Computed values

r2SCAN meta-GGA predicts that AlIn8Ca2 (space group P4/mmm) has an unscreened Drude plasma energy of 5.94 eV, a minimum unscreened plasma energy over polarizations of 5.58 eV, an energy of the lowest-lying plasmon of 11.45 eV, a localized surface plasmon resonance quality factor −ε_1/ε_2 at 633 nm of 1.3, a solar absorptance of an opaque sample of 19 % and a T_vis of a 10 nm film of 20 %.
r2SCAN meta-GGA gives GaCu2Ca2 (space group Immm) an unscreened Drude plasma energy of 4.46 eV, a minimum unscreened plasma energy over polarizations of 2.70 eV, an energy of the lowest-lying plasmon of 3.23 eV, an energy width of the transparent range above the plasmon of 0.00 eV, a localized surface plasmon resonance quality factor −ε_1/ε_2 at 633 nm of 1.0 and a solar absorptance of an opaque sample of 32 %.
r2SCAN meta-GGA predicts that Ag3Zn3Ga2 (space group C2/m) has an unscreened Drude plasma energy of 6.28 eV, a minimum unscreened plasma energy over polarizations of 5.68 eV, an energy of the lowest-lying plasmon of 11.36 eV, a localized surface plasmon resonance quality factor −ε_1/ε_2 at 633 nm of 0.87, a solar absorptance of an opaque sample of 22 % and a T_vis of a 10 nm film of 15 %.
r2SCAN meta-GGA gives PdMnTi4 (space group P4/mmm) an unscreened Drude plasma energy of 3.67 eV, a minimum unscreened plasma energy over polarizations of 1.84 eV, an energy of the lowest-lying plasmon of 9.61 eV, a localized surface plasmon resonance quality factor −ε_1/ε_2 at 633 nm of 0.18, a solar absorptance of an opaque sample of 39 % and a T_vis of a 10 nm film of 24 %.